At the HSE06 level, the tetragonal ZnGeP2(101)/tetragonal ZnSiAs2(101) interface, coincidence cell 2 (remark: not checked against measurements) shows a valence-band edge of the film above that of the substrate of -0.29 eV and a conduction-band edge of the film above that of the substrate of -0.12 eV.

At the r2SCAN+rVV10 with HSE06 band edges level, I-4 ZnIn2Te4(100) on Ibam SiSe2(010) shows a valence-band edge of the film above that of the substrate of 0.35 eV and a conduction-band edge of the film above that of the substrate of -0.86 eV.

According to r2SCAN+rVV10 with HSE06 band edges, the cubic BN(100)/tetragonal Si3Ge(110) [diamond structure (100)] interface has a valence-band edge of the film above that of the substrate of -2.07 eV and a conduction-band edge of the film above that of the substrate of 2.90 eV.

At the r2SCAN+rVV10 with HSE06 band edges level, the hexagonal K3P(10-10)/hexagonal GaN(11-20) interface shows a valence-band edge of the film above that of the substrate of 1.88 eV and a conduction-band edge of the film above that of the substrate of -0.45 eV.